We ran DFT-r2SCAN on tetragonal Ta$_{3}$V$_{2}$Ru (space group P4/mmm) and found that its Fermi-level density of states g(E$_{F}$) in the presence of SOC is 0.89 per eV per atom and its cohesive energy per atom with spin-orbit coupling (SOC) is 6.56 eV/atom.
When Sc3Pt (space group Pnma) is calculated with DFT-r2SCAN, the Fermi-level density of states g(E$_{F}$) in the presence of SOC is 1.12 per eV per atom and the cohesive energy per atom with spin-orbit coupling (SOC) is 5.06 eV/atom.
When orthorhombic CaAuInAl (space group Amm2) is calculated with DFT-r2SCAN, the Fermi-level density of states g(E$_{F}$) in the presence of SOC is 0.29 per eV per atom.
We ran DFT-r2SCAN on tetragonal Pt$_{7}$InP$_{2}$ (space group I4/mmm) and found that its Fermi-level density of states g(E$_{F}$) in the presence of SOC is 0.25 per eV per atom.
We ran DFT-r2SCAN on tetragonal ZrTaAs (space group I4/mmm) and found that its Fermi-level density of states g(E$_{F}$) in the presence of SOC is 0.44 per eV per atom.
When tetragonal Ni$_{5}$GeTe$_{2}$ (space group I4/mmm) is calculated with r²SCAN+rVV10, the Fermi-level density of states g(E$_{F}$) in the presence of SOC is 0.51 per eV per atom.
When MnAg2Au9 (space group P4/mmm) is calculated with DFT-r2SCAN, the Fermi-level density of states g(E$_{F}$) in the presence of SOC is 0.31 per eV per atom.
We ran DFT-r2SCAN on the sodium lead cerium sulfide Na4PbCe3S8 (space group R-3m) and found that its Fermi-level density of states g(E$_{F}$) in the presence of SOC is 0.93 per eV per atom.
We ran DFT-r2SCAN on orthorhombic ZrTaNb$_{14}$ (space group Cmmm) and found that its Fermi-level density of states g(E$_{F}$) in the presence of SOC is 1.43 per eV per atom and its cohesive energy per atom with spin-orbit coupling (SOC) is 6.35 eV/atom.
When orthorhombic Sc$_{6}$BiP$_{4}$ (space group Cmcm) is calculated with DFT-r2SCAN, the Fermi-level density of states g(E$_{F}$) in the presence of SOC is 0.35 per eV per atom.
When tetragonal HfPd$_{2}$Zn (space group I4/mmm) is calculated with DFT-r2SCAN, the Fermi-level density of states g(E$_{F}$) in the presence of SOC is 0.29 per eV per atom.
We ran DFT-r2SCAN on orthorhombic CrCoIr$_{2}$ (space group Cmcm) and found that its Fermi-level density of states g(E$_{F}$) in the presence of SOC is 0.65 per eV per atom and its cohesive energy per atom with spin-orbit coupling (SOC) is 5.36 eV/atom.
We ran DFT-r2SCAN on orthorhombic CoPt$_{2}$S$_{4}$ (space group Imma) and found that its Fermi-level density of states g(E$_{F}$) in the presence of SOC is 0.45 per eV per atom and its cohesive energy per atom with spin-orbit coupling (SOC) is 4.22 eV/atom.
When hexagonal HfZn$_{5}$ (space group P$\bar{6}$2m) is calculated with DFT-r2SCAN, the Fermi-level density of states g(E$_{F}$) in the presence of SOC is 0.33 per eV per atom and the cohesive energy per atom with spin-orbit coupling (SOC) is 2.33 eV/atom.
We ran DFT-r2SCAN on tetragonal Sc$_{2}$TaPt$_{9}$ (space group P4/mmm) and found that its Fermi-level density of states g(E$_{F}$) in the presence of SOC is 0.33 per eV per atom and its cohesive energy per atom with spin-orbit coupling (SOC) is 6.15 eV/atom.
We ran DFT-r2SCAN on Sc5Pt6Sn (space group Immm) and found that its Fermi-level density of states g(E$_{F}$) in the presence of SOC is 0.49 per eV per atom.
When orthorhombic InCr$_{2}$V$_{2}$Te$_{8}$ (space group Imm2) is calculated with r²SCAN+rVV10, the Fermi-level density of states g(E$_{F}$) in the presence of SOC is 0.23 per eV per atom.
We ran DFT-r2SCAN on Sr3Zn6Sn5 (space group Pmmn) and found that its Fermi-level density of states g(E$_{F}$) in the presence of SOC is 0.35 per eV per atom.
We ran DFT-r2SCAN on tetragonal Y$_{2}$Ir$_{4}$AlSn$_{3}$ (space group P$\bar{4}$m2) and found that its Fermi-level density of states g(E$_{F}$) in the presence of SOC is 0.57 per eV per atom.
When cubic LaYPt$_{4}$ (space group F$\bar{4}$3m) is calculated with DFT-r2SCAN, the Fermi-level density of states g(E$_{F}$) in the presence of SOC is 0.28 per eV per atom and the cohesive energy per atom with spin-orbit coupling (SOC) is 5.88 eV/atom.
We ran DFT-r2SCAN on tetragonal VPd$_{2}$Pt (space group I4/mmm) and found that its Fermi-level density of states g(E$_{F}$) in the presence of SOC is 0.74 per eV per atom.
When MgRh4Ir (space group C2/m) is calculated with DFT-r2SCAN, the Fermi-level density of states g(E$_{F}$) in the presence of SOC is 1.29 per eV per atom and the cohesive energy per atom with spin-orbit coupling (SOC) is 4.97 eV/atom.
We ran DFT-r2SCAN on Y10Ga3Sb3 (space group P-62m) and found that its Fermi-level density of states g(E$_{F}$) in the presence of SOC is 0.45 per eV per atom.
We ran r²SCAN+rVV10 on hexagonal W$_{2}$MoTe$_{4}$Se$_{2}$ (space group P$\bar{6}$m2) and found that its Fermi-level density of states g(E$_{F}$) in the presence of SOC is 0.014 per eV per atom.